Calculated properties

LaScSn [P4/nmm] by r²SCAN -> mean Bader basin volume (La) 28.2 Å³, mean Bader basin volume (Sc) 15.8 Å³, mean Bader basin volume (Sn) 45.0 Å³
SrZnAl3 [Cmcm] by r²SCAN -> mean Bader basin volume (Sr) 19.2 Å³, mean Bader basin volume (Zn) 26.0 Å³, mean Bader basin volume (Al) 20.1 Å³
NH4K5Zn4Sn5S17 [I-4m2] by r2SCAN+rVV10 -> mean Bader basin volume (K) 21.5 Å³, mean Bader basin volume (Zn) 13.1 Å³, mean Bader basin volume (Sn) 17.8 Å³, mean Bader basin volume (N) 17.1 Å³, mean Bader basin volume (H) 4.0 Å³, mean Bader basin volume (S) 34.0 Å³
CaMg$_2$Ag [Cmcm] by r²SCAN -> mean Bader basin volume (Ca) 16.6 Å³, mean Bader basin volume (Mg) 16.6 Å³, mean Bader basin volume (Ag) 49.0 Å³
Y$_4$FeBi [C2/c] by r²SCAN -> mean Bader basin volume (Y) 23.1 Å³, mean Bader basin volume (Fe) 31.0 Å³, mean Bader basin volume (Bi) 46.5 Å³
YIrAs [I41md] by r²SCAN -> mean Bader basin volume (Y) 14.8 Å³, mean Bader basin volume (Ir) 24.8 Å³, mean Bader basin volume (As) 20.6 Å³
LaNi$_4$Sn$_6$ [Fmm2] by r²SCAN -> mean Bader basin volume (La) 22.4 Å³, mean Bader basin volume (Ni) 14.1 Å³, mean Bader basin volume (Sn) 23.3 Å³
Mn$_2$O$_3$F [Cmcm] by r2SCAN+U -> mean Bader basin volume (Mn) 7.2 Å³, mean Bader basin volume (O) 11.6 Å³, mean Bader basin volume (F) 10.7 Å³
HgCdGeSe$_4$ [I$\bar{4}$] by r2SCAN+rVV10 -> mean Bader basin volume (Hg) 26.3 Å³, mean Bader basin volume (Cd) 21.5 Å³, mean Bader basin volume (Ge) 15.9 Å³, mean Bader basin volume (Se) 30.3 Å³
MgZrGe [Pnma] by r²SCAN -> mean Bader basin volume (Mg) 5.9 Å³, mean Bader basin volume (Zr) 18.5 Å³, mean Bader basin volume (Ge) 32.4 Å³
La$_2$Ta$_3$Ge$_4$ [P2$_1$/c] by r²SCAN -> mean Bader basin volume (La) 20.8 Å³, mean Bader basin volume (Ta) 17.9 Å³, mean Bader basin volume (Ge) 21.5 Å³
RbCdAsCl$_6$ [P312] by r2SCAN+rVV10 -> mean Bader basin volume (Rb) 28.8 Å³, mean Bader basin volume (Cd) 15.8 Å³, mean Bader basin volume (As) 14.1 Å³, mean Bader basin volume (Cl) 32.6 Å³
Ta$_2$Nb$_5$Pt [I4/mmm] by r²SCAN -> mean Bader basin volume (Ta) 18.2 Å³, mean Bader basin volume (Nb) 16.2 Å³, mean Bader basin volume (Pt) 23.1 Å³
C$_{16}$H$_{11}$NOS$_2$ [P$\bar{1}$] by r2SCAN+rVV10 -> mean Bader basin volume (C) 10.6 Å³, mean Bader basin volume (H) 6.5 Å³, mean Bader basin volume (O) 17.5 Å³, mean Bader basin volume (N) 16.0 Å³, mean Bader basin volume (S) 24.5 Å³
Rh$_2$TiAl [I4/mmm] by r²SCAN -> mean Bader basin volume (Rh) 20.4 Å³, mean Bader basin volume (Ti) 9.0 Å³, mean Bader basin volume (Al) 6.4 Å³
Rb(O$_2$)$_2$ [Cmce] by r²SCAN -> mean Bader basin volume (Rb) 25.1 Å³, mean Bader basin volume (O) 15.9 Å³
CaNi$_5$As$_3$ [Cmcm] by r²SCAN -> mean Bader basin volume (Ca) 13.8 Å³, mean Bader basin volume (Ni) 12.2 Å³, mean Bader basin volume (As) 18.5 Å³
Mg2Co3Ge [P63/mmc] by r²SCAN -> mean Bader basin volume (Mg) 5.6 Å³, mean Bader basin volume (Co) 17.1 Å³, mean Bader basin volume (Ge) 20.0 Å³
NiAuZn [Cm] by r²SCAN -> mean Bader basin volume (Ni) 12.0 Å³, mean Bader basin volume (Au) 18.1 Å³, mean Bader basin volume (Zn) 11.2 Å³
K$_4$W$_2$OCl$_{10}$ [I4/mmm] by r2SCAN+U+rVV10 -> mean Bader basin volume (K) 21.0 Å³, mean Bader basin volume (W) 12.6 Å³, mean Bader basin volume (O) 13.6 Å³, mean Bader basin volume (Cl) 30.3 Å³
RbLiU$_2$S$_5$ [I4/mcm] by r²SCAN -> mean Bader basin volume (Rb) 25.9 Å³, mean Bader basin volume (Li) 3.6 Å³, mean Bader basin volume (U) 19.0 Å³, mean Bader basin volume (S) 28.3 Å³
KGeVTe$_3$ [P2$_1$/m] by r2SCAN+rVV10 -> mean Bader basin volume (K) 22.4 Å³, mean Bader basin volume (Ge) 20.5 Å³, mean Bader basin volume (V) 12.3 Å³, mean Bader basin volume (Te) 41.1 Å³
Rb$_2$Pb(SeO$_3$)$_2$ [R$\bar{3}$m] by r²SCAN -> mean Bader basin volume (Rb) 25.4 Å³, mean Bader basin volume (Pb) 22.0 Å³, mean Bader basin volume (Se) 17.3 Å³, mean Bader basin volume (O) 17.0 Å³
PbGa2NpCl8 [P2/m] by r2SCAN+rVV10 -> mean Bader basin volume (Pb) 24.9 Å³, mean Bader basin volume (Ga) 24.1 Å³, mean Bader basin volume (Np) 18.5 Å³, mean Bader basin volume (Cl) 33.1 Å³
MoRh4 [I4/m] by r²SCAN -> mean Bader basin volume (Mo) 12.6 Å³, mean Bader basin volume (Rh) 14.4 Å³
LiNbO3-type NiTiO$_3$ by r2SCAN+U -> mean Bader basin volume (Ni) 8.8 Å³, mean Bader basin volume (Ti) 7.0 Å³, mean Bader basin volume (O) 11.6 Å³
Sr2Ga5Al3 [Ibam] by r²SCAN -> mean Bader basin volume (Sr) 19.4 Å³, mean Bader basin volume (Ga) 26.2 Å³, mean Bader basin volume (Al) 14.3 Å³
Ti$_4$CoCu [P4/mmm] by r²SCAN -> mean Bader basin volume (Ti) 13.2 Å³, mean Bader basin volume (Co) 17.7 Å³, mean Bader basin volume (Cu) 18.2 Å³
Ti$_5$Te [P$\bar{6}$2m] by r²SCAN -> mean Bader basin volume (Ti) 15.7 Å³, mean Bader basin volume (Te) 27.3 Å³
Ca$_2$GaIrO$_6$ [P2$_1$/c] by r²SCAN -> mean Bader basin volume (Ca) 11.1 Å³, mean Bader basin volume (Ga) 6.8 Å³, mean Bader basin volume (Ir) 11.2 Å³, mean Bader basin volume (O) 12.0 Å³
Au$_3$Zn$_4$Ga [P4/mmm] by r²SCAN -> mean Bader basin volume (Au) 20.4 Å³, mean Bader basin volume (Zn) 12.3 Å³, mean Bader basin volume (Ga) 15.2 Å³
Sr$_2$Pt$_6$AlB [R$\bar{3}$m] by r²SCAN -> mean Bader basin volume (Sr) 17.2 Å³, mean Bader basin volume (Pt) 23.1 Å³, mean Bader basin volume (Al) 6.3 Å³, mean Bader basin volume (B) 5.7 Å³